DFT results

Compound & Symmetry & Functional & Result \\
\hline
Zr7Sn & Fm-3m & DFT-r2SCAN & shortest Zr–Sn bond length 3.18 Å; shortest Zr–Zr distance 3.18 Å \\
CaAg2Zn2 & I4/mmm & DFT-r2SCAN & shortest Ag–Zn bond length 2.54 Å; shortest Ca–Zn bond length 3.23 Å \\
tetragonal CaNi$_{4}$SbAs$_{2}$ & P4/mmm & DFT-r2SCAN & shortest Ni–As bond length 2.32 Å; shortest Ni–Sb bond length 2.52 Å; shortest Ca–Ni bond length 3.15 Å \\
C10H9ClN4S & P-1 & r²SCAN+rVV10 & shortest H–N bond length 1.03 Å; shortest C–H bond length 1.08 Å; shortest C–N bond length 1.28 Å; shortest N–N distance 1.37 Å; shortest C–C distance 1.38 Å; shortest C–S bond length 1.68 Å \\
monoclinic Eu$_{2}$GeS$_{4}$ & P2$_{1}$/m & DFT-r2SCAN & shortest Ge–S bond length 2.21 Å; shortest Eu–S bond length 2.94 Å \\
Cs3Ho3US8 & R-3m & r²SCAN+rVV10 & shortest U–S bond length 2.72 Å; shortest Ho–S bond length 2.73 Å; shortest Cs–S bond length 3.48 Å \\
trigonal Cr$_{3}$Nb$_{6}$O$_{11}$ & P$\bar{3}$m1 & r²SCAN+U & shortest Cr–O bond length 1.95 Å; shortest Nb–O bond length 2.11 Å \\
orthorhombic Y$_{3}$BiAs & Pnma & r²SCAN+rVV10 & shortest Y–As bond length 2.75 Å; shortest Y–Bi bond length 3.19 Å \\
cubic Y$_{4}$Pd$_{12}$Cu & Im$\bar{3}$m & DFT-r2SCAN & shortest Pd–Cu bond length 2.41 Å; shortest Pd–Pd distance 2.75 Å; shortest Y–Pd bond length 2.96 Å \\
orthorhombic Ti$_{5}$VRu$_{6}$ & Immm & DFT-r2SCAN & shortest Ti–Ru bond length 2.62 Å; shortest V–Ru bond length 2.62 Å \\
AuCu3-type LaPb$_{3}$ & - & DFT-r2SCAN & shortest La–Pb bond length 3.50 Å \\
trigonal K$_{3}$LiZn$_{2}$F$_{9}$ & P$\bar{3}$m1 & DFT-r2SCAN & shortest Zn–F bond length 1.94 Å; shortest Li–F bond length 2.04 Å; shortest K–F bond length 2.79 Å \\
inverse perovskite potassium auride oxide & - & r²SCAN+rVV10 & shortest K–O bond length 2.59 Å; shortest K–Au bond length 3.66 Å \\
rhombohedral Na$_{4}$NiIn$_{3}$O$_{8}$ & R$\bar{3}$m & r²SCAN+U & shortest Ni–O bond length 2.08 Å; shortest In–O bond length 2.18 Å; shortest Na–O bond length 2.39 Å \\
monoclinic WCr$_{5}$Ir$_{6}$ & P2/m & DFT-r2SCAN & shortest Cr–Cr distance 2.60 Å; shortest Cr–Ir bond length 2.65 Å; shortest W–Ir bond length 2.66 Å \\
monoclinic K$_{3}$PaSn$_{2}$Te$_{6}$ & C2/m & r²SCAN+rVV10 & shortest Pa–Te bond length 3.02 Å; shortest Sn–Te bond length 3.17 Å; shortest K–Te bond length 3.47 Å \\
orthorhombic La$_{2}$AcSb$_{3}$ & Immm & r²SCAN+rVV10 & shortest La–Sb bond length 3.26 Å; shortest Ac–Sb bond length 3.31 Å \\
hexagonal Sr$_{3}$(BO$_{3}$)P & P6$_{3}$/mmc & DFT-r2SCAN & shortest B–O bond length 1.38 Å; shortest Sr–O bond length 2.52 Å; shortest Sr–P bond length 3.19 Å \\
monoclinic CsCu$_{2}$AtCl$_{2}$ & P2$_{1}$/m & r²SCAN+rVV10 & shortest Cu–Cl bond length 2.36 Å; shortest Cu–At bond length 2.74 Å; shortest Cs–Cl bond length 3.41 Å \\
trigonal ScPd$_{2}$InGa$_{2}$ & P$\bar{3}$m1 & DFT-r2SCAN & shortest Pd–Ga bond length 2.56 Å; shortest Sc–Ga bond length 2.88 Å; shortest Pd–In bond length 2.96 Å \\
orthorhombic ZnSnSbAs & I2$_{1}$2$_{1}$2$_{1}$ & r²SCAN+rVV10 & shortest Zn–As bond length 2.48 Å; shortest Zn–Sb bond length 2.61 Å; shortest Sn–As bond length 2.66 Å \\
monoclinic Rb$_{3}$LaAc$_{2}$Te$_{6}$ & C2/m & r²SCAN+rVV10 & shortest La–Te bond length 3.26 Å; shortest Ac–Te bond length 3.34 Å; shortest Rb–Te bond length 3.65 Å \\
MgGa6Al2 & C2/c & DFT-r2SCAN & shortest Ga–Ga distance 2.47 Å; shortest Ga–Al bond length 2.56 Å; shortest Mg–Ga bond length 3.00 Å \\
Rb3Bi2ZrTe6 & C2/m & r²SCAN+rVV10 & shortest Zr–Te bond length 2.98 Å; shortest Bi–Te bond length 3.14 Å; shortest Rb–Te bond length 3.59 Å \\
monoclinic Ba$_{2}$Sr$_{8}$In & C2/m & DFT-r2SCAN & shortest Sr–In bond length 3.39 Å; shortest Sr–Sr distance 3.85 Å; shortest Ba–Sr bond length 4.02 Å \\
Cu3Sn & P63/mmc & DFT-r2SCAN & shortest Cu–Cu distance 2.57 Å; shortest Cu–Sn bond length 2.73 Å \\
monoclinic Cs$_{2}$PmUSe$_{4}$ & P2/m & r²SCAN+rVV10 & shortest Pm–Se bond length 2.96 Å; shortest U–Se bond length 2.97 Å; shortest Cs–Se bond length 3.59 Å \\
cubic holmium hexaboride & Pm$\bar{3}$m & DFT-r2SCAN & shortest B–B distance 1.62 Å; shortest Ho–B bond length 2.99 Å \\
tetragonal Ti$_{4}$Fe$_{5}$Al & P4/mmm & DFT-r2SCAN & shortest Ti–Fe bond length 2.48 Å; shortest Fe–Al bond length 2.52 Å \\
Cu3SF2 & Imm2 & DFT-r2SCAN & shortest Cu–F bond length 2.11 Å; shortest Cu–S bond length 2.20 Å \\
rhombohedral Zn$_{3}$In$_{2}$Te$_{6}$ & R3 & r²SCAN+rVV10 & shortest Zn–Te bond length 2.58 Å; shortest In–Te bond length 2.79 Å \\
rhombohedral Na$_{2}$SrHgBr$_{6}$ & R3 & r²SCAN+rVV10 & shortest Hg–Br bond length 2.78 Å; shortest Na–Br bond length 2.85 Å; shortest Sr–Br bond length 2.99 Å \\